r2SCAN meta-GGA run on Y3C (Immm) finished: largest atomic moment = 0.21 μB, magnetisation = 0.00 T, size of the spin polarisation at Fermi level = 0.00 %, lead of parallel spins over the best other order = -37 meV per magnetic atom
HSE06 hybrid DFT run on Sr3HfTi2O9 (01-11) surface (P-3m1), outermost layer Sr3O3, subsurface HfTi2O6, from the bulk band edges finished: surface electron affinity = 0.99 eV
r2SCAN+rVV10 run on C14H8CuF4N4O4 (P-1) finished: elastic constant (C44) = 8.5 GPa, elastic constant (C55) = 6.5 GPa, elastic constant (C66) = 23.7 GPa, elastic constant (C14) = 2.6 GPa, elastic constant (C15) = 0.8 GPa, elastic constant (C16) = 22.8 GPa
r2SCAN meta-GGA run on Pd3B (10-10) surface (P6322), outermost layer 2 Pd, subsurface Pd2B finished: work function = 4.55 eV